First-principles data

compound  space group  system  functional  remark  result
neodymium oxysulfide  P-3m1  -  r2SCAN  -  main component Vzz of the EFG tensor at O -1.31 ×10²¹ V/m²; EFG asymmetry parameter η at the O site 0.00; magnitude of CQ(O) 0.809 MHz; highest-frequency O NQR line 0.243 MHz; main component Vzz of the EFG tensor at S 1.11 ×10²¹ V/m²; EFG asymmetry parameter η at the S site 0.00
kesterite-type Cu2GeTe4Zn  -  (001) slab, top layer half a layer of Te, then CuZn and, on the other side, top layer half a layer of Te, then CuGe  r²SCAN+rVV10  -  averaged surface energy E_surf 0.75 J m⁻²; average of the principal surface stresses (mean of both faces, tension positive) 0.2 N/m
BHf6Ni2  P-62m  spin polarization neglected  r2SCAN  -  formation energy per atom -0.26 eV/atom
Bi5Lu3O12  I-43m  (100) slab  r2SCAN  -  surface energy γ 0.92 J m⁻²
Co4Fe2MnPt2  P3m1  ε_biax = +1% in the (0001) plane  HSE06  -  computed energy gap 0.00 eV
AlB8Hf3  P6/mmm  -  r2SCAN  -  average Hf Bader charge 1.65 e; average Al Bader charge 2.35 e; average B Bader charge -0.91 e
Ga2GeSe  I-42d  -  r2SCAN  -  mean atomic volume 23.7 A^3/atom
amorphous Ge31Sb23Te24Se22  -  -  r²SCAN+rVV10  a learned potential made the glass  mass density (ρ) 5.401 g/cm3; Young's modulus (Y) 25.583 GPa; mean coordination number ⟨r⟩ 2.910; mean nearest-neighbour bond distance 2.666 Å; formation energy -0.009 eV/atom